Simulation summary

We ran r2SCAN+U on HfVO3 [Pnma] and found that its volume of the conventional unit cell is 222.4 Å³ and its number of atoms in the cell is 20. We ran MACE-MPA-0 (machine-learned potential) on Hg₃SSeTe [#156] and found that its cell volume is 190.8 Å³ and its number of atoms in the cell is 6. We ran MACE-MPA-0 (machine-learned potential) on MgCrO<sub>4</sub> [I4<sub>1</sub>/amd, tetragonal] and found that its unit cell volume is 288.1 Å³ and its number of atoms in the cell is 24. When GeZrO<sub>4</sub> [R-3m, rhombohedral] is calculated with SevenNet-0+D3(BJ) (machine-learned potential), the unit cell volume (hexagonal axes, 36 atoms) is 366.6 Å³. When K<sub>3</sub>Mn<sub>2</sub>Br<sub>2</sub>F<sub>5</sub> [I4/mmm, tetragonal] is calculated with r2SCAN+U, the unit cell volume (Z = 2) is 455.8 Å³ and the volume per atom is 18.99 Å³. When SiC [P3m1, trigonal] is calculated with PBEsol, the cell volume (8 atoms) is 85.22 Å³. We ran HSE06 on cubic antiperovskite Na<sub>3</sub>TeH and found that its unit cell volume (5 atoms) is 105.7 Å³. When Mo<sub>2</sub>CoS<sub>4</sub> [C2/m, monoclinic] is calculated with PET-OMAD-S (machine-learned potential), the cell volume V (Z = 2) is 203.7 Å³. When L12 Ni<sub>3</sub>Fe [Pm-3m, cubic] is calculated with r2SCAN, the unit-cell volume (Z = 1) is 43.39 Å³. When In<sub>3</sub>BAs<sub>4</sub> [Cm, monoclinic] is calculated with PBEsol, the unit-cell volume (16 atoms) is 383.9 Å³. When Sn<sub>2</sub>Ge<sub>5</sub>Pb [R3m, rhombohedral] is calculated with GFN1-xTB (tight binding), the unit cell volume (hexagonal axes, Z = 3) is 679.9 Å³. When KNaAg<sub>2</sub>C<sub>4</sub>N<sub>4</sub> [P2/m, monoclinic] is calculated with PBE0, the unit cell volume is 261.6 Å³ and the number of formula units Z is 1. When Ca<sub>2</sub>Ni<sub>5</sub>O<sub>8</sub> [Immm, orthorhombic] is calculated with r2SCAN+U, the conventional cell volume is 312.6 Å³, the number of atoms in the cell is 30 and the volume per atom is 10.42 Å³. When PbHfO<sub>3</sub> [C2/m, monoclinic] is calculated with BLYP, the unit cell volume is 325.6 Å³ and the number of atoms in the cell is 20. When LiPt<sub>2</sub>Be [P4/mmm, tetragonal] is calculated with r2SCAN, the volume of the unit cell (Z = 1) is 47.04 Å³ and the volume per atom is 11.76 Å³. We ran r2SCAN+rVV10 on CsRbPb2Br6 [Pm] and found that its conventional cell volume is 388.1 Å³ and its number of formula units Z is 1.